Crystal & Symmetry & Functional & Result \\
\hline
MgZn3C4N8 & R-3m & HSE06 & cell volume V (hexagonal axes, 48 atoms) 518.4 Å³ \\
Sr$_2$ScO$_3$Cl & P4/nmm & r²SCAN & cell volume V (Z = 2) 235.1 Å³; volume per atom 16.79 Å³ \\
InAlAs$_2$ & P3m1 & MACE-MPA-0+D3(BJ) (machine-learned potential) & cell volume V 102.1 Å³; number of formula units Z 1 \\
MnCoGa & P4/mmm & r²SCAN & cell volume V (6 atoms) 76.08 Å³ \\